Simulation summary

crystal & method & remark & mean Born charge (Hf) [e] & mean Born charge (La) [e] & mean Born charge (O) [e] & mean Born charge (Sr) [e] \\
\hline
La-Hf-Sr-O glass (cation ratio La:Hf:Sr = 44:28:28) & r²SCAN+rVV10 & a learned potential made the glass & 4.53 & 4.03 & -2.50 & 2.51 \\